When the InxAl1−xP (x = 0.6875)–Zn0.8125Mg0.1875S0.1875Se0.8125 heterointerface on Ge(110) is calculated with HSE06 with spin–orbit coupling (remark: this method failed a lab check: barrier for electrons), the conduction band offset ΔEc (positive if lower in In0.6875Al0.3125P) is -0.0915 eV. When PdLa3Si3 (space group Imm2) is calculated with DFT-r2SCAN, the avg. Bader vol. (La) is 24.3 Å3, the avg. Bader vol. (Pd) is 23.4 Å3 and the avg. Bader vol. (Si) is 25.1 Å3. When Ag4SO4Te (space group P213) is calculated with DFT-r2SCAN, the vibrational Helmholtz energy A_vib at 50 K is 54 meV/atom, the vibrational Helmholtz energy A_vib at 100 K is 48 meV/atom, the vibrational Helmholtz energy A_vib at 200 K is 27 meV/atom, the vibrational Helmholtz energy A_vib at 298 K is -4 meV/atom, the vibrational Helmholtz energy A_vib at 600 K is -137 meV/atom and the vibrational Helmholtz energy A_vib at 1000 K is -367 meV/atom. We ran r2SCAN+rVV10 with HSE06 band edges on a H_i center in rock-salt strontium selenide and found that its emission linewidth at room temperature for electron capture by the 0 charge state is 0.48 eV. When MgSrBaAsP (space group Cmc21) is calculated with r2SCAN+rVV10, the electron band mass is 0.38 m_0. When LaNi4Zn (space group Cmmm) is calculated with DFT-r2SCAN, the imaginary dielectric function ε2 (interband only) at 0.5 eV is 54, the imaginary dielectric function ε2 (interband only) at 0.75 eV is 54, the imaginary dielectric function ε2 (interband only) at 1 eV is 44, the imaginary dielectric function ε2 (interband only) at 1.25 eV is 37, the imaginary dielectric function ε2 (interband only) at 1.5 eV is 32 and the imaginary dielectric function ε2 (interband only) at 2 eV is 22. We ran DFT-r2SCAN on Pd2Rh2Ti3 (space group C2/m) and found that its real part of the relative permittivity at 633 nm is 8.1 and its imaginary part of the dielectric function at 633 nm is 23. We ran DFT-r2SCAN on the ordered NiGe0.25Si0.75(10-1) surface (space group Pm) (Ge-terminated, with Si beneath) and found that its WF is 5.0 eV. We ran DFT-r2SCAN on the (100) surface of MnCo2Ga3 (space group P4/mmm) (ending in half a plane of MnCo2 over 3 Ga) and found that its γ_surf is 1.8 J m⁻². When the (100) surface of Sc4Bi2O (space group I4/mmm) (8.6 Å film) is calculated with DFT-PBEsol, the WF is 3.5 eV. When AlGa4P2As3 (space group R3m) (biaxially strained by +3% in the (0001) plane) is calculated with AK13, the computed min. direct gap is 1.432 eV. When the MnSmSi2(150) surface (space group Cmcm) (Mn-terminated, with 2 Si beneath) is calculated with DFT-r2SCAN (remark: 4f moments left out), the local moment on the manganese atoms nearest the surface is 3.69 μB.